Compound & Symmetry & Case & Functional & Remark & Result \\
\hline
CaCu2O4 & Pmna & - & r2SCAN & - & energy above hull 47 meV/atom; cohesive energy 4.49 eV/atom; density 4.51 g/cm³ \\
Ca2MnAl2Si3O12(OH) & P21/m & (001) surface, ending in Ca (out of CaO) over 2 O, 2 O (out of O2H), SiO, Si, Mn, O, CaO, O, O, Si, 2 O, 2 Al, 2 O, Si, O, O, CaO, O, Mn, Si, SiO, O2H, 2 O, O, CaO and 2 Al, from the bulk band edges & r2SCAN+U & - & surface electron affinity 3.87 eV \\
BeCl2 & I-42d & - & r2SCAN & - & lowest optical phonon at the zone centre (negative if imaginary) 108.9 cm⁻¹; mean lattice thermal conductivity at 300 K 4.573 W/(m K); lattice thermal conductivity across the c axis at 300 K 4.093 W/(m K); lattice thermal conductivity along the c axis at 300 K 5.531 W/(m K); mean lattice thermal conductivity at 300 K with a single isotope of each element 4.685 W/(m K) \\
TlNiF3 & Pm-3m & same cell size and shape as TlPdF3 & r2SCAN & - & bulk modulus 46 GPa \\
Sr3Sc2O7 & I4/mmm & - & MACE-MPA-0 (machine-learned potential) & - & volume 14.8 Å³/atom \\
NaS2 & I-42d & F atom occupying a S lattice site, Wyckoff 16e, x = 0.03, y = 0.25, z = 0.3 & r2SCAN with HSE06 band edges & further charges may be stable & transition level above valence band (0/-1) 1.65 eV; transition level below conduction band (0/-1) 1.44 eV \\
Ba2Zn6GaAl & C2/m & - & r2SCAN & - & quadrupole coupling size (Ga) 15.7 MHz; highest NQR line (Ga) 8.24 MHz; field gradient Vzz (Al) 0.87 ×10²¹ V/m²; field gradient's asymmetry (Al) 0.43; quadrupole coupling size (Al) 3.09 MHz; highest NQR line (Al) 0.897 MHz \\
CuO & P4_2/mmc & Pb atom occupying a Cu lattice site, Pb doping level: 25% & r2SCAN & - & density of states within about 0.4 eV of the Fermi level 0.409 states/eV per atom \\
Sc2AgGa3 & P3m1 & - & r2SCAN & - & mean interband ε2 from 800 to 2500 nm 24 \\
Fe7Co & I4/mmm & - & r2SCAN & - & magnetisation 2.55 T; spin polarisation at Fermi level -57 % \\
alpha-Al2O3 & - & La–Mg complex (La_Al–Mg_Al) & HSE06 & the host may rearrange around La_Al–Mg_Al(+1) & transition level above valence band (+2/+1) 0.24 eV; transition level below conduction band (+2/+1) 7.87 eV; transition level above valence band (+1/0) 0.66 eV; transition level below conduction band (+1/0) 7.45 eV \\
Pb3CdSe4 & R-3m & - & PBEsol & - & volume 26.7 Å³/atom \\
In5Ga3Te2Se6 & P1 & Bi atom occupying a Se lattice site (site 3 of 6), substitution level 1/12 & vdW-DF-cx & - & calculated widest gap near the Fermi level 0.251 eV; calculated gap between filled and empty levels 0.000 eV \\
IrPd2Ga8 & C2/m & - & r2SCAN & - & states at Fermi level with spin-orbit coupling 0.32 per eV per atom \\
NdCoGe2 & Cmcm & - & r2SCAN & - & elastic constant (C44) 63.8 GPa; elastic constant (C55) 48.6 GPa; elastic constant (C66) 57.9 GPa \\
SrHfO3 & R-3 & - & r2SCAN & - & volume 14.8 Å³/atom \\
Y4Cu3Ag & Pmmm & - & r2SCAN & - & interband ε2 (0.5 eV) 50; interband ε2 (0.75 eV) 49; interband ε2 (1 eV) 30; interband ε2 (1.25 eV) 13; interband ε2 (1.5 eV) 6.9; interband ε2 (2 eV) 5.4 \\
Y2IrPd & P4/mmm & - & r2SCAN & - & formation energy -0.90 eV/atom \\
RbNaAl2Br8 & R-3 & - & r2SCAN+rVV10 & - & energy above hull 0.0 meV/atom; cohesive energy 3.31 eV/atom; density 3.52 g/cm³ \\
CaPd2Zn5 & Immm & - & r2SCAN & - & formation energy -0.38 eV/atom \\
TlAgS & Pnma & - & r2SCAN + SOC & The undoped crystal's own electrons and holes change the coefficient by 10 μV/K or more up to 10¹⁸ per cm³ at 600 K and up to 10¹⁹ at 900 K, and the second set's often at heavier doping and lower temperature too. Those values, of which some even have their sign reversed, hang on the gap, and on giving electrons and holes the same relaxation time. r2SCAN usually makes a gap too narrow. HSE06 gives these bands a gap of 0.98 eV & undoped Seebeck coefficient (300 K) -299 μV/K; undoped Seebeck coefficient (600 K) -143 μV/K; undoped Seebeck coefficient (900 K) -86 μV/K \\
Nd5Ru19P12 & P-62m & - & r2SCAN & - & formation energy -0.90 eV/atom \\
UNiAs2 & P4/nmm & (102) surface & r2SCAN & - & work function 3.77 eV \\
CaYAlO4 & I4mm & - & r2SCAN & - & field gradient Vzz (Ca) -3.13 ×10²¹ V/m²; field gradient's asymmetry (Ca) 0.00; quadrupole coupling size (Ca) 3.09 MHz; highest NQR line (Ca) 0.661 MHz; field gradient Vzz (Y) -9.73 ×10²¹ V/m²; field gradient's asymmetry (Y) 0.00 \\
CoRh2Pt & I-4m2 & - & LDA & - & density of states within about 0.2 eV of the Fermi level 1.510 states/eV per atom; mean Fermi velocity 2.946 10⁵ m/s; spin polarisation near the Fermi level -13.77 %; largest spin moment on one atom 1.704 μB \\
RbKTe2 & P-62m & - & r2SCAN+rVV10 & - & field gradient Vzz (Rb) -0.24 ×10²¹ V/m²; field gradient's asymmetry (Rb) 0.66; quadrupole coupling size (Rb) 0.779 MHz; highest NQR line (Rb) 0.416 MHz; field gradient Vzz (K) 0.02 ×10²¹ V/m²; field gradient's asymmetry (K) 0.90 \\
Ra2CaPuO6 & C2/m & - & r2SCAN+U & - & field gradient Vzz (Ra) 3.83 ×10²¹ V/m²; field gradient's asymmetry (Ra) 0.83; field gradient Vzz (Ca) 0.155 ×10²¹ V/m²; field gradient's asymmetry (Ca) 0.89; quadrupole coupling size (Ca) 0.153 MHz; highest NQR line (Ca) 0.030 MHz \\
KGaSb & Pmmn & - & r2SCAN+rVV10 & - & field gradient Vzz (K) -0.59 ×10²¹ V/m²; field gradient's asymmetry (K) 0.24; quadrupole coupling size (K) 0.862 MHz; highest NQR line (K) 0.435 MHz; field gradient Vzz (Sb) -15.3 ×10²¹ V/m²; field gradient's asymmetry (Sb) 0.14 \\
SrMn3O4 & P63mc & - & r2SCAN+U & - & largest atomic moment 3.98 μB; magnetisation 0.00 T; lead of parallel spins over the best other order -89 meV per magnetic atom \\
Ba2SrO3 & P-3m1 & 300 K & r2SCAN & - & lattice thermal conductivity within one 100 nm grain (a) 2.5 W/(m K); lattice thermal conductivity within one 100 nm grain (b) 2.5 W/(m K); lattice thermal conductivity within one 100 nm grain (c) 2.2 W/(m K) \\
Y4Ni3Sn4 & R3 & double counting: fixed, kelvin: 600 & PBEsol+DMFT at 600 K with a fixed double counting, paramagnetic & - & paramagnet's gap by DMFT 0.0 eV; mass enhancement by DMFT 1.12; electronic heat capacity coefficient γ by DMFT, per formula unit 17.2 mJ/(mol K²); paramagnet's largest lasting local moment along one axis by DMFT 0.10 μB; largest instantaneous local moment along one axis by DMFT 1.00 μB \\
CaAu2(SO4)4 & C2/m & - & r2SCAN & - & electrons per atom (filled shells, Au 5d) 8.9; band centre from the valence band top (filled shells, Au 5d) -3.41 eV; electrons per atom (filled shells, S 3p) 1.2; band centre from the valence band top (filled shells, S 3p) -6.20 eV; electrons per atom (filled shells, O 2p) 4.8; band centre from the valence band top (filled shells, O 2p) -3.11 eV \\